{"compound": "LiVS₃", "space_group": "Cm, monoclinic", "method": "DFT-PBEsol", "mean atomic volume [A^3/atom]": 21.1}
{"compound": "CoAl(110)/GaAs(110) interface", "method": "r²SCAN+rVV10", "minimum interfacial distance [Å]": 2.36, "interface dipole [eV]": 0.85}
{"compound": "Nd5As2O10Cl", "space_group": "C2/m", "method": "DFT (r2SCAN)", "shear modulus [GPa]": 40.7, "elastic modulus (E) [GPa]": 108, "lateral contraction ratio ν": 0.32, "volumetric mass density [g/cm³]": 6.15, "bulk modulus B [GPa]": 95.0, "universal elastic anisotropy (AU)": 1.6}
{"compound": "Co₂Al₅", "space_group": "P6₃/mmc, hexagonal", "system": "neutral vacant Al site (Va(Al)), Wyckoff site 12k, x = 0.19, y = 0.39, z = 0.06, aluminum-rich growth", "method": "DFT (r2SCAN)", "remark": "ends as Co on Al's site beside a vacancy of Co", "formation energy without structural relaxation [eV]": 2.75}
{"compound": "ReTeS", "space_group": "F4̄3m, cubic", "method": "DFT (r2SCAN)", "elastic constant C11 [GPa]": 134, "elastic constant C12 [GPa]": 53.2, "elastic constant C44 [GPa]": 54.7}
{"compound": "Ca₈BiAsTe₄Br₂", "space_group": "C222, orthorhombic", "method": "DFT-PBEsol", "mean atomic volume [A^3/atom]": 30.0}
{"compound": "Ni₃Sn₄", "space_group": "R3̄m, rhombohedral", "method": "DFT (r2SCAN)", "phonon cutoff frequency [cm⁻¹]": 239, "⟨ωph⟩ [cm⁻¹]": 145, "Debye temperature from the first moment of the phonon density of states [K]": 278, "largest phonon band gap [cm⁻¹]": 16, "energy of zero-point lattice vibrations [meV per atom]": 27.0, "specific heat cv at 298 K [J g⁻¹ K⁻¹]": 0.256}
{"compound": "La₂PdPt₄Ga₃", "space_group": "P4̄m2, tetragonal", "method": "DFT (r2SCAN)", "plasma frequency [eV]": 3.55, "root-mean-square Fermi velocity [×10⁵ m/s]": 4.98, "product of resistivity and mean free path [×10⁻¹⁶ Ω m²]": 20.4, "plasma frequency along the direction where it is lowest [eV]": 3.00, "largest intraband plasma frequency [eV]": 3.80, "resistivity scaling figure of merit ρλ for the best axis [×10⁻¹⁶ Ω m²]": 17.4}
{"compound": "CaLaN3", "space_group": "Cmcm", "system": "(201) surface", "method": "DFT (r2SCAN)", "surface energy [J m-2]": 0.72}
{"compound": "Y₂CoAu", "space_group": "P4/mmm, tetragonal", "method": "DFT (r2SCAN)", "density of states at the Fermi level [per eV per atom]": 0.50}
{"compound": "Sr₄Ta₂O₉", "space_group": "P3̄c1, trigonal", "method": "DFT (r2SCAN)", "average Bader charge of Sr [e]": 1.61, "average Bader charge of Ta [e]": 2.96, "average Bader charge of O [e]": -1.37}
{"compound": "InGa₅BSb₇", "space_group": "R3m, rhombohedral", "method": "PET-OMAD-S (machine-learned potential)", "shear modulus (VRH average) [GPa]": 24.80, "Hill-averaged Young's modulus [GPa]": 63.95, "C11 [GPa]": 85.44, "C12 [GPa]": 32.67, "C13 [GPa]": 28.96, "C33 [GPa]": 104.9}
{"compound": "CaPd₃O₄", "space_group": "Pm3̄n, cubic", "system": "holes", "method": "r²SCAN + spin-orbit coupling", "remark": "The undoped crystal's own electrons and holes change the coefficient by 10 μV/K or more up to 10²⁰ per cm³ at 300 K, up to 10²¹ at 600 K and up to 10²¹ at 900 K, and the second set's often at heavier doping and lower temperature too. Those values, of which some even have their sign reversed, hang on the overlap, and on giving electrons and holes the same relaxation time. r2SCAN can close a real gap", "absolute Seebeck coefficient S(T = 900 K) at doping level N = 1e+18 cm⁻³ [μV/K]": 26, "absolute Seebeck coefficient S(T = 900 K) at doping level N = 1e+19 cm⁻³ [μV/K]": 27, "absolute Seebeck coefficient S(T = 900 K) at doping level N = 1e+20 cm⁻³ [μV/K]": 34, "absolute Seebeck coefficient S(T = 900 K) at doping level N = 1e+21 cm⁻³ [μV/K]": 84}
{"compound": "chromium monosilicide (CrSi)", "space_group": "P4/nmm, tetragonal", "method": "DFT (r2SCAN)", "absorption cross section per particle volume (C_abs/V) for a small sphere immersed in water, 400 to 700 nm [μm²/μm³]": 11, "absorption cross section per particle volume (C_abs/V) for a small sphere immersed in water, 700 to 1350 nm [μm²/μm³]": 4.1}
{"compound": "Zr₂Ni₂GaBi(001) surface", "space_group": "I4̄2d, tetragonal", "system": "terminated by half a layer of Ni over Zr, from the bulk band edges", "method": "DFT (r2SCAN)", "CBM depth below vacuum [eV]": 3.75}
{"compound": "Sc₂RuPdGa₄", "space_group": "Amm2, orthorhombic", "method": "DFT (r2SCAN)", "theoretical band gap [eV]": 0.00}
{"compound": "Y₃GaTe₂", "space_group": "Immm, orthorhombic", "method": "r²SCAN+rVV10", "reflectivity (450 nm) [%]": 34, "reflectivity (550 nm) [%]": 34, "reflectivity (633 nm) [%]": 37, "reflectivity (650 nm) [%]": 38}
{"compound": "TlNbO₄", "space_group": "P2/c, monoclinic", "method": "DFT (r2SCAN)", "elastic constant C11 [GPa]": 232, "elastic constant C12 [GPa]": 122, "elastic constant C13 [GPa]": 137, "elastic constant C22 [GPa]": 181, "elastic constant C23 [GPa]": 101, "elastic constant C33 [GPa]": 242}
{"compound": "HfRuRh₂In₂", "space_group": "Cmmm, orthorhombic", "method": "DFT (r2SCAN)", "bulk modulus K [GPa]": 185}
{"compound": "GaAl4Sb5", "space_group": "Imm2", "system": "neutral Sb vacancy, site 2b at 0 0.5 0.75, Sb-rich", "method": "r²SCAN+rVV10", "formation energy without structural relaxation [eV]": 4.11}
{"compound": "CdRhNiIn", "space_group": "F4̄3m, cubic", "method": "DFT (LDA)", "lowest zone-center optical phonon frequency (negative if imaginary) [cm⁻¹]": 136.0}
{"compound": "Zr3Co2Ga4", "space_group": "P-6", "method": "DFT (r2SCAN)", "closest Co–Ga contact distance [Å]": 2.50, "closest Ga–Ga contact distance [Å]": 2.60, "closest Zr–Co contact distance [Å]": 2.67}
{"compound": "TaNbSe4", "space_group": "P-6m2", "method": "r²SCAN+rVV10", "shear modulus [GPa]": 28.6, "elastic modulus (E) [GPa]": 70.8, "lateral contraction ratio ν": 0.24, "volumetric mass density [g/cm³]": 7.32, "bulk modulus B [GPa]": 33.8, "universal elastic anisotropy (AU)": 4.1}
{"compound": "Hf6N", "space_group": "P-31m", "method": "DFT (r2SCAN)", "ε2 at 3 eV excluding the intraband (Drude) term": 15, "ε2 at 5 eV excluding the intraband (Drude) term": 6.3}